{"formula": "CoCuPt8", "sg": "Cmmm", "xc": "PBEsol+DMFT", "largest screened d-shell local moment in the paramagnetic phase [Bohr magnetons]": 1.837, "max. d-shell μ_inst [Bohr magnetons]": 2.023}
{"formula": "orthorhombic ordered MoS₀.₅Te₁.₅", "sg": "#25", "xc": "PBEsol+DMFT", "largest screened d-shell local moment in the paramagnetic phase [Bohr magnetons]": 0.050, "max. d-shell μ_inst [Bohr magnetons]": 1.772}
{"formula": "Ru2CoNi2Al3", "sg": "R3m", "xc": "PBEsol+DMFT", "largest screened d-shell local moment in the paramagnetic phase [Bohr magnetons]": 1.746, "max. d-shell μ_inst [Bohr magnetons]": 1.954}
{"formula": "tetragonal Co₂Al₃", "sg": "#139", "case": "Mn substituting for Co, site fraction 1/10", "xc": "PBEsol+DMFT", "largest screened d-shell local moment in the paramagnetic phase [Bohr magnetons]": 1.706, "max. d-shell μ_inst [Bohr magnetons]": 2.414}